First-principles data

ZrCuSiAs-type LaZnAsO in P4/nmm, Zn 2p core level, reference: zinc, in space group 194 by DFT (r2SCAN) → VBM-referenced binding energy (BE) 1021.86 eV, BE shift 0.06 eV, initial-state term of the binding energy shift ΔEB -0.62 eV, final-state contribution to the core-level shift 0.68 eV
2H-CuScO2, Sc 2p3/2 core level by hybrid DFT (HSE06) → VBM-referenced binding energy (BE) 399.34 eV
ordered Cd0.25Zn0.75Se in #215, Cd 3d core level, reference: cadmium, in space group 194 by DFT (r2SCAN) → VBM-referenced binding energy (BE) 404.25 eV, BE shift -0.95 eV, initial-state term of the binding energy shift ΔEB -1.94 eV, final-state contribution to the core-level shift 0.99 eV
ε-GaSe, Ga 2p3/2 core level by hybrid DFT (HSE06) → VBM-referenced binding energy (BE) 1114.26 eV
lanthanum yttrium oxide La3YO6 in #206, La 3d5/2 core level by hybrid DFT (HSE06) → VBM-referenced binding energy (BE) 826.69 eV
Cu2ZnSnS4 in Pmn21, Zn 2p core level, reference: zinc, in space group 194 by DFT (r2SCAN) → VBM-referenced binding energy (BE) 1022.01 eV, BE shift 0.21 eV, initial-state term of the binding energy shift ΔEB -0.76 eV, final-state contribution to the core-level shift 0.97 eV
rhombohedral Bi2Te3 in #166, Te 3d5/2 core level by hybrid DFT (HSE06) → VBM-referenced binding energy (BE) 568.92 eV
silver zinc tin sulfide Ag2ZnSnS4 in #121, Zn 2p3/2 core level by hybrid DFT (HSE06) → VBM-referenced binding energy (BE) 1018.43 eV